First-principles data

| formula | functional | remark | result |
|---|---|---|---|
| Fm-3m ErAs(100) on Fm-3m ScN(100) | r²SCAN+rVV10 with HSE06 band edges | this method failed a lab check: a barrier's change between two metals on one substrate; 4f levels left out | Schottky barrier to the conduction band 0.161 eV; Schottky barrier to the valence band 0.763 eV |
| HfN on an α-Ga2O3 (0001) substrate | r²SCAN with HSE06 band edges | this method failed its lab check | Schottky barrier to the conduction band 0.13 eV; Schottky barrier to the valence band 4.49 eV |
| a-Lu0.6Sr0.4O0.79N0.34 gate dielectric on GaN | r²SCAN with hybrid band edges | a learned potential made the glass; this method failed a lab check: barrier for electrons | conduction band offset (barrier for electrons) 0.67 eV |
| Sb on an AlGaAs2 (001) substrate | r²SCAN with HSE06 band edges | this method failed a lab check: a barrier's change between two contacts on one III–V crystal; this method failed a lab check: a barrier's change between two nitrides or other such compounds on Si or Ge | Schottky barrier to the conduction band 0.99 eV; Schottky barrier to the valence band 0.75 eV |
| RuO2 on AlP(001) | r²SCAN with HSE06 band edges | this method failed a lab check: a barrier's change between two contacts on one III–V crystal; this method failed a lab check: a barrier's change between two nitrides or other such compounds on Si or Ge | Schottky barrier to the conduction band 1.17 eV; Schottky barrier to the valence band 1.09 eV |
| Pm-3m PrMg(100) on Fm-3m CaS(100) | r²SCAN+rVV10 with HSE06 band edges | this method failed a lab check: a barrier's change between two metals on one substrate; 4f levels left out | Schottky barrier to the conduction band 0.207 eV; Schottky barrier to the valence band 3.19 eV |
| Ni5Ga3 on a Ge (111) substrate | r²SCAN with HSE06 band edges | this method failed its lab check | Schottky barrier to the conduction band 0.66 eV; Schottky barrier to the valence band -0.01 eV |
| Pm-3m LuPd(100) on Fm-3m LiCl(100) | r²SCAN+rVV10 with HSE06 band edges | this method failed a lab check: a barrier's change between two metals on one substrate | Schottky barrier to the conduction band 3.26 eV; Schottky barrier to the valence band 4.64 eV |
| PdSn3 on an AlGaN2 (0001) substrate | r²SCAN with HSE06 band edges | this method failed its lab check | Schottky barrier to the conduction band 1.47 eV; Schottky barrier to the valence band 2.71 eV |
| amorphous Zr0.7Y0.3O1.85 on Ge | r²SCAN with hybrid band edges | a learned potential made the glass; this method failed its lab check | conduction band offset (barrier for electrons) 2.369 eV; valence band offset (barrier for holes) 2.79 eV |